Computed values

Crystal & Symmetry & Functional & Result \\
\hline
Zn$_2$PdLi & Fm-3m & r2SCAN & calculated density 7.39 g/cm3; signed distance to the hull of all other phases (positive above) -24 meV atom⁻¹; crystal binding energy relative to isolated atoms 2.61 eV/atom; density of states at the Fermi level 0.30 per eV per atom \\
WSrBa$_2$O$_6$ & C2/m & r2SCAN & calculated density 6.73 g/cm3; signed distance to the hull of all other phases (positive above) -37 meV atom⁻¹; crystal binding energy relative to isolated atoms 6.08 eV/atom \\